r²SCAN+rVV10 gives a (31-2)-oriented surface of S2Sb in C2/m (S-terminated, with S, S and SbS beneath) a surface energy σ of 0.36 J m⁻². r²SCAN+U gives a (100)-oriented surface of Cs3F7Mn in P4/mbm (Cs-terminated, with F beneath) a surface energy σ of 0.18 J m⁻². r²SCAN+rVV10 gives a (010)-oriented surface of O4SSi in P21/c a surface energy σ of 0.13 J m⁻². r2SCAN meta-GGA gives a (101)-oriented surface of Be2Ga2O5 in Ima2 (remark: may be polar) a surface energy σ of 1.26 J m⁻². r2SCAN meta-GGA gives a (010)-oriented surface of Ca4O10Zr3 in Pbca a surface energy σ of 1.28 J m⁻². DFT (PBEsol) predicts that the (121) surface of CaW4C4 in I4/m has a surface energy σ of 2.21 J m⁻². r2SCAN meta-GGA predicts that a (010)-oriented surface of β-B4Gd2O9 (O-terminated, with Gd beneath) has a surface energy σ of 0.93 J m⁻². r2SCAN meta-GGA predicts that the (20-1) surface of Mg2ZrO4 in C2/m has a surface energy σ of 0.99 J m⁻². r2SCAN meta-GGA gives the (01-12) surface of BaSrVWO6 in R-3 a surface energy σ of 0.93 J m⁻². r2SCAN meta-GGA gives a (011)-oriented surface of orthorhombic perovskite O3RhSr a surface energy σ of 1.29 J m⁻². r²SCAN+U gives a (10-2)-oriented surface of AlMnNbO5 in P-1 a surface energy σ of 1.01 J m⁻². r²SCAN+U predicts that a (110)-oriented surface of Ag2CrF7Ni weberite (remark: may be polar) has a surface energy σ of 0.70 J m⁻². DFT-LDA gives a (010)-oriented surface of AlGePSr2 in P21/m (4.2 Å film) (remark: doubtful: it includes the strain energy of another functional's geometry) a surface energy σ of 0.74 J m⁻². DFT-LDA predicts that a (10-10)-oriented surface of Sb2SnTi6 in P-62m (18.6 Å film) (remark: doubtful: it includes the strain energy of another functional's geometry) has a surface energy σ of 1.84 J m⁻². r2SCAN meta-GGA predicts that the (001) surface of CaMn2P2 in I4/mmm has a surface energy σ of 0.64 J m⁻². vdW-DF3-opt2 gives a (110)-oriented surface of IrLiSbSc in F-43m (6.8 Å film) (remark: doubtful: it includes the strain energy of another functional's geometry) a surface energy σ of 1.23 J m⁻². r2SCAN meta-GGA gives a (100)-oriented surface of AsNbNi in Pnma (Nb-terminated, with Ni beneath) a surface energy σ of 1.76 J m⁻². MACE-MPA-0 (machine-learned potential) gives a (110)-oriented surface of FeNb2Pd in P4/mmm (7.9 Å film) a surface energy σ of 1.95 J m⁻². r²SCAN+U predicts that the (22-1) surface of LiCrSi2O6 in C2/c has a surface energy σ of 1.44 J m⁻². r²SCAN+rVV10 gives the (001) surface of Sn2GeF8 in C2/m (ending in Sn over F) a surface energy σ of 0.11 J m⁻². DFT-LDA gives a (100)-oriented surface of CeGeTi in P4/nmm (10.0 Å film) (remark: doubtful: it includes the strain energy of another functional's geometry) a surface energy σ of 1.70 J m⁻². HISS predicts that a (010)-oriented surface of As2Au4Ba in C2/m (13.2 Å film) (remark: doubtful: it includes the strain energy of another functional's geometry) has a surface energy σ of 0.63 J m⁻². r2SCAN meta-GGA gives a (102)-oriented surface of Mn6PtRh in P4/mmm a surface energy σ of 1.94 J m⁻². r2SCAN meta-GGA gives the (10-14) surface of ZnCr4AsS4 in P3m1 a surface energy σ of 0.53 J m⁻².